Computed values

Within r2SCAN+rVV10, TlInCl2 (Amm2) is found to have a splitting of the top two valence bands of 1.73 eV.

Within r2SCAN+rVV10, tetragonal Tl5Te2Br (I4/mcm) is found to have a splitting of the top two valence bands of 0.18 eV.

trigonal BaSiTeO6 (P-31c) was studied in DFT-r2SCAN, where its splitting of the top two valence bands equals 0.00 eV.

Within r2SCAN+rVV10, triclinic C8H6ClNO4 (P-1) is found to have a splitting of the top two valence bands of 0.01 eV.

Within r2SCAN+rVV10, monoclinic C14H15BrN2O4 (P2_1) is found to have a splitting of the top two valence bands of 0.01 eV.

Within r2SCAN+rVV10, CsHoZnTe3 (Cmcm) is found to have a splitting of the top two valence bands of 0.11 eV.

monoclinic Li3Mg2SbS6 (C2/m) was studied in DFT-r2SCAN, where its splitting of the top two valence bands equals 0.02 eV.

monoclinic FrGaS2 (C2/c) was studied in r2SCAN+rVV10, where its splitting of the top two valence bands equals 0.07 eV.